Computed values

Q: What does r2SCAN give for Ba2La2Co4O11 (Pmmm)?
A: The conventional cell volume (19 atoms) is 240.9 Å³ and the volume per atom is 12.68 Å³.

Task: estimate the PBEsol result for Ag5BiTe6 (C2/m).
Answer: volume of the unit cell 599.1 Å³ and number of atoms in the cell 24

Task: estimate the PBEsol result for Pd2Pt2Al (C2/m).
Answer: unit cell volume (10 atoms) 145.5 Å³

Q: What does PET-MAD-S 1.6 (machine-learned potential) give for Cu3S2Se2V (Cmm2)?
A: The conventional cell volume (Z = 2) is 332.9 Å³.

Q: What does WC give for ordered Ga0.5In0.5N (R-3m)?
A: The unit cell volume (hexagonal axes, 12 atoms) is 135.0 Å³.

Q: What does PBEsol give for Ag4Ga3InSr2 (P-4m2)?
A: The volume of the unit cell is 219.8 Å³, the number of atoms in the cell is 10 and the volume per atom is 21.98 Å³.

Q: What does r2SCAN+rVV10 give for KNaLaNbO5 (P4/nmm)?
A: The conventional cell volume (18 atoms) is 274.0 Å³.

Task: estimate the TM result for BaCuSn3 (I4mm).
Answer: unit-cell volume (10 atoms) 258.5 Å³

Task: estimate the MACE-MPA-0 (machine-learned potential) result for Co3Cu2Ge (Cmmm).
Answer: unit cell volume (Z = 2) 138.9 Å³

Q: What does PBEsol give for Ag6AuLiPt4 (I4/mmm)?
A: The unit cell volume is 377.4 Å³ and the number of atoms in the cell is 24.

Task: estimate the HSE06 result for ordered InAs0.75Sb0.25 (R3m).
Answer: conventional cell volume (hexagonal axes) 722.4 Å³ and number of atoms in the cell 24

Q: What does r2SCAN+rVV10 give for AgCsI3K (P2_1/m)?
A: The cell volume V is 523.6 Å³ and the number of formula units Z is 2.

Q: What does r2SCANh give for CuMg4O10V2 (C2)?
A: The conventional cell volume is 716.7 Å³ and the number of atoms in the cell is 68.

Q: What does PBEsol give for C2In2LiTl (P-6m2)?
A: The volume of the unit cell (6 atoms) is 105.5 Å³.

Task: estimate the r2SCAN result for Al3In2O8 (C2/m).
Answer: conventional cell volume 273.7 Å³ and number of formula units Z 2

Task: estimate the r2SCAN+rVV10 result for BaRhAuBi2 (P21/m).
Answer: unit-cell volume (Z = 2) 263.1 Å³

Q: What does revPBE give for Li2Sc2Se3Te (R3m)?
A: The conventional cell volume (hexagonal axes) is 712.3 Å³ and the number of formula units Z is 3.

Task: estimate the PBEsol result for ordered Sb0.5P1.5Al (P3m1).
Answer: cell volume 139.7 Å³ and number of atoms in the cell 6

Q: What does r2SCAN+rVV10 give for AgY3 (Pnma)?
A: The unit cell volume (16 atoms) is 458.6 Å³.

Q: What does r2SCAN give for AuITe (P2_1/c)?
A: The unit cell volume (12 atoms) is 421.8 Å³.

Q: What does r2SCAN give for Cu2MnSe8Ti3 (R-3m)?
A: The cell volume (hexagonal axes, 42 atoms) is 876.5 Å³ and the volume per atom is 20.87 Å³.

Q: What does optB86b-vdW give for α-NbO2 (I41/a)?
A: The unit-cell volume is 1132 Å³ and the number of formula units Z is 32.

Task: estimate the vdW-DF-cx result for CsHI2Cl2 (Cm).
Answer: volume of the unit cell 404.0 Å³, number of atoms in the cell 12 and volume per atom 33.67 Å³

Q: What does r2SCAN-L give for IrO6Sr3 (Fm-3m)?
A: The unit cell volume is 612.5 Å³ and the number of atoms in the cell is 40.

Q: What does MACE-MPA-0 (machine-learned potential) give for cadmium cyanamide (CdCN2) (R-3m)?
A: The unit cell volume (hexagonal axes, 12 atoms) is 165.0 Å³.

Q: What does PBE give for tungsten triselenide (WSe3) (P4/nmm) (remark: doubtful)?
A: The cell volume V is 304.6 Å³, the number of atoms in the cell is 8 and the volume per atom is 38.08 Å³.

Task: estimate the PBEsol result for TaSe4 (P4/mcc).
Answer: unit cell volume (Z = 2) 221.2 Å³

Task: estimate the r2SCAN+rVV10 result for PbMg2Se3 (P-3m1).
Answer: cell volume 138.8 Å³ and number of formula units Z 1

Q: What does LDA give for CdAsP (I212121)?
A: The unit-cell volume (Z = 4) is 270.2 Å³.

Task: estimate the SevenNet-l3i5 (machine-learned potential) result for Ru2RhNi2Ga5 (R-3m).
Answer: cell volume (hexagonal axes) 401.5 Å³, number of atoms in the cell 30 and volume per atom 13.38 Å³

Q: What does r2SCAN+rVV10 give for Tl2MnSiS4 (C2/c)?
A: The unit cell volume (Z = 4) is 801.3 Å³.

Task: estimate the PBEsol result for NbW2 (P-3m1).
Answer: unit-cell volume 97.03 Å³ and number of formula units Z 2